Computed values

CrFe2Pt (I4/mmm) by DFT-r2SCAN -> average Bader volume per Cr atom 10.5 Å3, average Bader volume per Fe atom 11.5 Å3, average Bader volume per Pt atom 19.6 Å3
C15H8Cl5NO (P-1, No. 2) by r2SCAN+rVV10 -> average Bader volume per C atom 9.4 Å3, average Bader volume per H atom 6.6 Å3, average Bader volume per O atom 13.8 Å3, average Bader volume per N atom 22.5 Å3, average Bader volume per Cl atom 27.8 Å3
IrZn2CuO6 (P21/c, No. 14) by r2SCAN+U -> average Bader volume per Cu atom 9.9 Å3, average Bader volume per Zn atom 9.1 Å3, average Bader volume per Ir atom 10.6 Å3, average Bader volume per O atom 11.0 Å3
CrLaO3 (R-3c, No. 167) by r2SCAN+U -> average Bader volume per La atom 17.2 Å3, average Bader volume per Cr atom 7.3 Å3, average Bader volume per O atom 11.4 Å3